Computed values

Crystal  Symmetry  Method  Result
AsIn4P3  P-43m  DFT-r2SCAN  unit cell volume 211.3 Å³; number of atoms in the cell 8
Bi2CdLi2Mg  P-4m2  r²SCAN+D3(BJ)  volume of the unit cell 155.3 Å³; number of formula units Z 1
BrCl4Li5  I4/mmm  DFT-PBEsol  unit cell volume 340.2 Å³; number of formula units Z 2
CoNi2RuSi8  P4/mmm  DFT-PBE  unit-cell volume 164.0 Å³; number of atoms in the cell 12; volume per atom 13.67 Å³